intermetallic MoCoRu$_2$ (P4/mmm) | r2SCAN | Fermi-level density of states 0.74 per eV per atom
ordered HgS$_{0.8}$Te$_{0.2}$ (I$\bar{4}$m2) | PBEsol | wavenumber of the lowest-lying optical phonon at the Brillouin zone centre (negative if imaginary) 12.62 cm⁻¹ | isotropic average of the lattice thermal conductivity tensor at 300 K 0.572 W/m-K | lattice thermal conductivity perpendicular to the c axis at 300 K 0.627 W/m-K | direction-averaged lattice contribution to the thermal conductivity at 300 K with every element isotopically pure 0.573 W/m-K
intermetallic CaIn$_2$Ga$_4$ (Cmcm) | r2SCAN | calculated VBM–CBM gap 0.00 eV
ZrNb3In2C2 (P3m1) | r2SCAN | volume per atom 16.4 Å^3/atom
intermetallic Sc$_2$CuIn (P4/mmm) | r2SCAN | Sc 3d electron count per atom (filled states) 1.9 | occupied Sc 3d band center relative to the Fermi level -1.86 eV | Cu 3d electron count per atom (filled states) 9.7 | occupied Cu 3d band center relative to the Fermi level -3.38 eV | In 5s electron count per atom (filled states) 1.2 | occupied In 5s band center relative to the Fermi level -5.99 eV
Cs$_2$AsH (Cmcm) | HSE06 | calculated min. direct gap 1.65 eV | calculated band-gap energy (incl. SOC) 1.60 eV
FeIn$_2$Te$_4$ (iron indium telluride) (I$\bar{4}$) | r2SCAN+rVV10 shifted to the HSE06 gap | calculated onset–gap separation (E$_{onset}$ − E$_{gap}$) 0.36 eV | E$_{onset}$ (direct absorption, α = 10/μm) 2.56 eV | direct optical absorption coefficient α at λ = 589 nm 5.8 per μm | maximum theoretical PV efficiency for a 0.5-micrometer-thick absorber (direct absorption only) 18.1 %
HfFeB2 (Pnma) | r2SCAN | unsigned on-site spin magnetic moment (Fe, w/ SOC) 1.78 Bohr magnetons | total spin magnetic moment with spin-orbit coupling 1.79 μB per formula unit
intermetallic La$_3$RhCu$_2$In$_3$ (P$\bar{6}$2m) | r2SCAN | La 5d electron count per atom (filled states) 2.2 | occupied La 5d band center relative to the Fermi level -2.01 eV | La 4f electron count per atom (filled states) 0.2 | occupied La 4f band center relative to the Fermi level -1.36 eV | Rh 4d electron count per atom (filled states) 8.4 | occupied Rh 4d band center relative to the Fermi level -2.13 eV
ordered MgTe$_{0.5}$Se$_{0.5}$ (I$\bar{4}$2d), conduction-band electrons | r2SCAN+SOC | peak relaxation-time-normalized power factor at 300 K 6.4 ×10¹⁰ W/(m K² s) | peak relaxation-time-normalized power factor at 600 K 21 ×10¹⁰ W/(m K² s) | peak relaxation-time-normalized power factor at 900 K 39 ×10¹⁰ W/(m K² s)
Ba$_2$Si$_3$O$_6$(TeO$_3$)$_2$ (P2$_1$3) | r2SCAN | formation energy -2.48 eV atom⁻¹
ZrO$_2$ (111) [Fm$\bar{3}$m] with a Ru (0001) [P6$_3$/mmc] overlayer | r2SCAN+rVV10 | minimum distance across the interface d$_{min}$ 2.17 Å | dipole potential step across the interface 0.82 eV